1. 2H-WS2 (P63/mmc), C on S's site, in the growth that favours it most: r²SCAN+rVV10 with HSE06 band edges (remark: further charges may be stable) formation energy with Fermi level in mid gap 2.50 eV